DFT results

At the HSE06+D3 level, BeBrI in Pna21, #33 shows an atomic volume of 29.6 A^3/atom.

At the HSE06+BSE level, AsBaO8PZr in Cm, #8 shows an Eb (lowest direct exciton) of 1.207 eV, an EX (lowest bright state) of 4.773 eV and a n_BSE(589 nm) of 1.841.